Calculated properties

Within r2SCAN+rVV10, Ac2NSeBr (space group C2/m) is found to have a conduction-band effective mass along b of 0.30 m_0, an electron effective mass at 16° from the a axis of 0.48 m_0 and an electron effective mass at 16° from the normal to the ab plane of 0.85 m_0. Within r²SCAN, electron self-trapping in cuprite Cu2O (remark: no self-trapped carrier was found) is found to have a trapping energy E_trap of 0.00 eV. Sr3Cr2TiO9 (space group C2) was studied in r2SCAN+U, where its m_e* (DOS) equals 18 m_0, its effective density of states for electrons at room temperature equals 1.9e+21 cm^-3, its ΔE to next CB (same spin) equals 0.00 eV, its hole effective mass equals 4.2 m_0, its density of states effective mass of holes equals 8.0 m_0 and its effective valence band density of states (300 K) equals 5.7e+20 cm^-3. The S_P defect in Au3SnP7 (space group P2_1/m) (Wyckoff 4f, x = 0.28, y = 0.09, z = 0.2) was studied in r2SCAN with HSE06 band edges, where its donor level (+/0) above E_v equals 0.46 eV and its donor level (+/0) below E_c equals 0.01 eV. Within DD-r2SCANH, NaY3SiS7 (space group P6_3) is found to have a theoretical maximum bandgap in the neighbourhood of the Fermi energy of 3.497 eV and a theoretical energy separation between the highest filled and lowest empty states of 3.497 eV. Within r2SCAN+U, CoAl2O4 spinel (300 K) is found to have a cutoff frequency for 50% of the phonon heat transport of 110 cm^-1 and a cutoff frequency for 90% of the phonon heat transport of 310 cm^-1. Within PET-OMAD-S (machine-learned potential), BaPb3Te4 (space group Cmmm) is found to have a G_H of 19.33 GPa, an E_VRH of 48.70 GPa, a Voigt-Reuss-Hill Poisson ratio ν_VRH of 0.260, a speed of sound (longitudinal, polycrystalline) of 2.840 km s⁻¹, a v_t (polycrystal) of 1.618 km s⁻¹ and a θ_D from elastic constants of 162.6 K. Within r2SCAN with HSE06's shift, a-Te0.4Si0.34Ge0.26 (remark: a learned potential made the glass) is found to have a n (λ = 1550 nm) of 4.100. C23H28NO3P (space group P1) was studied in r2SCAN+rVV10, where its theoretical minimum direct energy gap equals 3.66 eV. Within PET-MAD-S 1.6+D3(BJ) (machine-learned potential), ScSbO4 (space group P2_1/c) is found to have a lowest optical-branch frequency at the BZ center (negative for an imaginary mode) of 119.0 cm^-1, a mean κ_lat (T = 300 K) of 22.41 W/m-K and a mean κ_lat of the monoisotopic crystal at room temperature of 22.50 W/m-K. a La13CoPdBi10Te3(10-11) slab (space group R3) was studied in r²SCAN, where its surface energy γ equals 0.7 J/m2. ZnMn2GaO6 (space group P1) was studied in r2SCAN+U, where its average self-force constant of Zn equals 151 N/m, its average self-force constant of Mn equals 358 N/m, its average self-force constant of Ga equals 267 N/m and its average self-force constant of O equals 212 N/m. Within r²SCAN, BaCaRh4 (space group F-43m) is found to have a smallest rhodium–rhodium separation d_min of 2.71 Å, a minimum Ba–Rh interatomic distance of 3.19 Å and a minimum Ca–Rh interatomic distance of 3.19 Å. Within r2SCAN+rVV10, from the Fermi surface, In3GaTe4 (space group I-42m) is found to have an average plasma frequency of 0.45 eV. Within r²SCAN, PdAg2Au (space group F-43m) is found to have a PDOS(E_F) of palladium 4d orbitals per eV per atom of Pd of 0.27, a PDOS(E_F) of silver 4d orbitals per eV per atom of Ag of 0.041 and a PDOS(E_F) of gold 5d orbitals per eV per atom of Au of 0.062. K4Na2AsP (space group P-6m2) was studied in r2SCAN+rVV10, where its volume per atom equals 31 Å³/atom. Within r2SCAN+SOC, CdMgSe2 (space group Pmc2_1) is found to have a formation enthalpy of -1.1 eV atom⁻¹. Within r2SCAN+rVV10, a tetragonal MnGa(001)/cubic CaS(100) stack (remark: this method failed a lab check: work of separation) is found to have a separation work of 0.741 J/m2. Zn4BeS5 (space group I-4m2) was studied in GW (G₀W₀@r2SCAN), where its theoretical VBM–CBM gap equals 4.1 eV. Within LDA, In4GaP5 (space group I-4) (remark: doubtful: it includes the strain energy of another functional's geometry) is found to have a formation enthalpy of -0.2 eV atom⁻¹. Within r²SCAN, Zr4FeAu (space group P4/mcc) is found to have a ⟨q_Bader⟩(Zr) of 0.92 e, a ⟨q_Bader⟩(Fe) of -1.99 e and a ⟨q_Bader⟩(Au) of -1.68 e. Within HSE06+SOC, holes in SrLaAgTe2S (space group Cmcm) is found to have a thermopower at room temperature for a doping level of 1e+18 cm⁻³ of 413 uV/K, a thermopower at room temperature for a doping level of 1e+19 cm⁻³ of 226 uV/K, a thermopower at room temperature for a doping level of 1e+20 cm⁻³ of 103 uV/K and a thermopower at room temperature for a doping level of 1e+21 cm⁻³ of 29 uV/K. HfWZn4 (space group F-43m) was studied in r²SCAN, where its principal EFG component V_zz at the Hf site equals 0.00 ×10²¹ V/m², its principal EFG component V_zz at the W site equals 0.00 ×10²¹ V/m², its principal EFG component V_zz at the Zn site equals 5.29 ×10²¹ V/m², its EFG asymmetry parameter η at the Zn site equals 0.00, its unsigned quadrupole coupling constant (QCC) of Zn equals 15.6 MHz and its highest pure quadrupole resonance frequency of zinc equals 4.68 MHz. Cu2Ga2SeTe3 (space group C2) ((001) plane strained biaxially by -2.4%) was studied in HSE06, where its distance from tellurium to the furthest atom in its first coordination sphere equals 2.632 Å and its strain along the (001) plane normal equals 2.165 %. a ZnBe31O32(110) slab (space group P-4m2) was studied in r²SCAN, where its surface energy γ equals 3.9 J/m2. The O_i defect in (H3O)LiSO4 (space group Pna2_1) was studied in r2SCAN with HSE06 band edges, where its number of unpaired electrons in the +2 charge state equals 0.00, its number of unpaired electrons in the +1 charge state equals 1, its number of unpaired electrons in the 0 charge state equals 0.00, its number of unpaired electrons in the -1 charge state equals 1 and its number of unpaired electrons in the -2 charge state equals 0.00. Within HSE06, WOI3 (space group P4_2/mnm) is found to have a theoretical VBM–CBM gap of 1.1 eV. Within r2SCAN-L, Y4AsTe3 (space group Cmmm) is found to have a N(E) within ~0.4 eV of E_F of 0.463 states/eV per atom. HfTi3C4 (space group Pm-3m) was studied in r²SCAN, where its direction-averaged coefficient of linear thermal expansion (CLTE) at room temperature equals 6.4 ×10⁻⁶ K⁻¹, its average linear CTE (300–1000 K) equals 7.9 ×10⁻⁶ K⁻¹, its full-QHA average linear expansion coefficient α at room temperature equals 6.6 ×10⁻⁶ K⁻¹, its thermodynamic Gruneisen parameter (300 K) equals 1.74, its (∂P/∂T)_V at room temperature equals 4.8 MPa/K and its volumetric expansion from zero-point vibrations relative to the static lattice equals 0.70 % of volume. a Sc6Ru7Al16(111) slab (space group Fm-3m) was studied in PBEsol, where its surface energy γ equals 1.8 J/m2. CaPt2Ge3 (space group C2/m) was studied in r²SCAN, where its average volume of calcium atoms by Bader partitioning equals 13.6 Å³, its average volume of platinum atoms by Bader partitioning equals 23.9 Å³ and its average volume of germanium atoms by Bader partitioning equals 16.9 Å³. Within r²SCAN, MgRh3O6 (space group P2/m) is found to have a B_0 of 211 GPa.